Computed values

crystal; method; remark; result
cubic LuPd(110)/double perovskite Ca₃WO₆(10-1) stack; r2SCAN+rVV10; this method failed a lab check: work of separation; work of separation 2.20 J/m²
hexagonal Re(0001)/rhombohedral CaMgC₂O₆(10-11) stack; r2SCAN+rVV10; this method failed a lab check: work of separation; work of separation 0.521 J/m²
Rh(111)/ZnF₂(100); r2SCAN+rVV10; this method failed a lab check: a work of adhesion's change between two substrates; "work of separation 0.76 J/m²; work of adhesion (at most twice the metal's surface energy) 0.76 J/m²; contact angle 136 degrees"
SiC(100) [F-43m]/pyrite-type RuSe₂(100) stack; r2SCAN+rVV10; -; "work of separation 3.24 J/m²; shortest distance across 1.93 Å; interface dipole 1.59 eV"
orthorhombic PbBr₂(001)/monoclinic GaTe(20-1) stack; r2SCAN+rVV10; -; "work of separation 0.20 J/m²; shortest distance across 3.57 Å; interface dipole 0.06 eV"
CaCu5-type ThIr₅(10-10)/TiSi₂(001) [Cmcm] stack; r2SCAN+rVV10; -; "work of separation 4.34 J/m²; shortest distance across 2.28 Å; contact potential 1.10 eV"
tetragonal Hf₂Ge(101)/trigonal BaMg₂Bi₂(0001) stack; r2SCAN+rVV10; this method failed a lab check: work of separation; work of separation 1.72 J/m²
rhombohedral AlF₃(11-20)/tetragonal BaTiO₃(110) stack; r2SCAN+rVV10; -; "work of separation 1.45 J/m²; shortest distance across 1.82 Å; interface dipole 3.29 eV"
fluorite CaF₂(111)/β-BeO₂H₂(001) stack; r2SCAN+rVV10; -; "work of separation 0.515 J/m²; shortest distance across 1.59 Å; interface dipole -0.964 eV"
C15 NdMg₂(110)/cubic CoSi₂(110) stack; r2SCAN+rVV10; -; "work of separation 2.74 J/m²; shortest distance across 2.49 Å; contact potential -1.38 eV"
cubic LaZn(111)/zircon-type CaCrO₄(110) stack; r2SCAN+rVV10; this method failed a lab check: work of separation; work of separation 3.10 J/m²
Fddd Ag2SO4(001) on P-3m1 ZrS2(0001); r2SCAN+rVV10; -; "work of separation 0.30 J/m²; shortest distance across 2.56 Å; interface dipole 1.04 eV"